CaPS₄ [P1̄] | r²SCAN+rVV10 | stiffness matrix element C45 -2.3 GPa | stiffness matrix element C46 -5.3 GPa | stiffness matrix element C56 -0.9 GPa
C₁₂H₃₄Cl₂N₄O₂P₂Pt [P1̄] | r²SCAN+rVV10 | stiffness matrix element C24 0.7 GPa | stiffness matrix element C25 0.5 GPa | stiffness matrix element C26 2.9 GPa | stiffness matrix element C34 0.6 GPa | stiffness matrix element C35 -1.1 GPa | stiffness matrix element C36 -0.4 GPa
C₁₂H₁₂CdN₁₂ [P1̄] | r²SCAN+rVV10 | stiffness matrix element C11 40.2 GPa | stiffness matrix element C12 23.4 GPa | stiffness matrix element C13 21.1 GPa | stiffness matrix element C22 24.8 GPa | stiffness matrix element C23 14.8 GPa | stiffness matrix element C33 29.0 GPa
Au₄ScLa [P4/mmm] | r²SCAN | stiffness matrix element C11 123 GPa | stiffness matrix element C12 80.9 GPa | stiffness matrix element C13 91.0 GPa | stiffness matrix element C33 172 GPa | stiffness matrix element C44 33.1 GPa | stiffness matrix element C66 57.0 GPa